Simulation summary

ZrSnO3 (R-3), holes by r2SCAN + SOC => thermopower S with 1e+18 carriers/cm³ at 600 K 520 uV/K, thermopower S with 1e+19 carriers/cm³ at 600 K 324 uV/K, thermopower S with 1e+20 carriers/cm³ at 600 K 145 uV/K, thermopower S with 1e+21 carriers/cm³ at 600 K 38 uV/K
AgCuHgSiSe4 (I-4), holes by HSE06 + SOC => thermopower S with 1e+18 carriers/cm³ at 600 K 661 uV/K, thermopower S with 1e+19 carriers/cm³ at 600 K 464 uV/K, thermopower S with 1e+20 carriers/cm³ at 600 K 278 uV/K, thermopower S with 1e+21 carriers/cm³ at 600 K 138 uV/K